Computed values

Crystal & Space group & Case & Method & Remark & Result \\
\hline
cadmium aluminate & P21/m & -2% (001) biaxial strain & HSE06 & - & computed lowest direct bandgap 4.080 eV \\
Ba4BiAs2 & I-42d & - & r2SCAN+rVV10 & - & elastic tensor component C11 56.8 GPa; elastic tensor component C12 16.3 GPa; elastic tensor component C13 17.2 GPa; elastic tensor component C33 68.9 GPa; elastic tensor component C44 12.1 GPa; elastic tensor component C66 6.1 GPa \\
Rb2Se2 & P-62m & substitutional iodine on the selenium site, 4h position, fractional coordinates 1/3, 2/3, 0.2, in the growth environment where the defect forms most easily & r2SCAN+rVV10 with HSE06 band edges & further charges may be stable & formation energy (charge +1, Fermi level at VBM) 0.63 eV; formation energy (charge 0, Fermi level at VBM) 0.62 eV; formation energy (charge -1, Fermi level at VBM) 1.70 eV \\
ScNiZn & P-62m & - & r2SCAN & - & incompressibility 113 GPa \\
NbMo2Si6 & C222 & +2% biaxial strain in the (001) plane, other dimensions held & PBEsol & - & lowest optical phonon frequency at Γ (imaginary shown as negative) 173.3 cm-1 \\
A-phase vanadium dioxide & P4/ncc & calculated at 600 K & r2SCAN+U & - & frequency at 50% cumulative lattice thermal conductivity 78 cm-1; frequency at 90% cumulative lattice thermal conductivity 312 cm-1 \\
Cs4Cu3F10 & C2 & - & HSE06 & - & computed minimum direct band gap 4.45 eV \\
FeRhF & P2/m & - & r2SCAN & - & mean atomic volume 12 Å³ per atom \\
Li3Ag2 & Cmcm & - & r2SCAN+rVV10 & - & modulus of rigidity 16 GPa; Young's modulus (Y) 41 GPa \\
Tl4Tb3YS8 & R-3m & - & r2SCAN+rVV10 shifted to the HSE06 gap & - & refractive index perpendicular to the c axis at 589 nm 2.72; refractive index along the c axis at 589 nm 2.82 \\
CsNaSe & P42/mmc & - & HSE06 & - & lowest optical phonon frequency at Γ (imaginary shown as negative) -74.58 cm-1 \\
Pd9Al2Bi & P4/mmm & - & r2SCAN & - & plasma energy ħω_p 3.32 eV; rms band velocity at the Fermi level 3.18 ×10⁵ m/s; resistivity–mean free path product (ρλ) 17.1 ×10⁻¹⁶ Ω m²; minimum plasma frequency 3.20 eV; highest plasma frequency ω_p in any direction 3.38 eV; product of resistivity and electron mean free path along the most favourable axis 16.2 ×10⁻¹⁶ Ω m² \\
ZnHgSTe & Pmm2 & - & Stillinger-Weber (force field) & - & lowest optical phonon frequency at Γ (imaginary shown as negative) 34.81 cm-1 \\
Na2CaGeCl6 & R3 & - & r2SCAN+rVV10 & - & shortest Ge–Cl bond length 2.66 Å; shortest Ca–Cl bond length 2.70 Å; shortest Na–Cl bond length 2.72 Å \\
RbAlS2 & Immm & - & PBEsol & - & mean atomic volume 28 Å³ per atom \\
C18H32CuN2O16 & P-1 & - & r2SCAN+rVV10 & - & magnetisation μ_0M 0.020 T \\